## LaCuAu2 (I4/mmm)
PET-OMat-S (machine-learned potential) results
remark: doubtful: the cell is unstable against strain in DFT
elastic stiffness coefficient c11: 21.30 GPa
elastic stiffness coefficient c12: 137.8 GPa
elastic stiffness coefficient c13: 76.83 GPa
elastic stiffness coefficient c33: 82.70 GPa
elastic stiffness coefficient c44: -59.31 GPa